DFT results

formula  symmetry  theory  remark  surface energy [J m-2]
tetragonal Cu16HgZn7Ge8S32(221) surface  P-42m  DFT (r2SCAN)  may be polar  0.61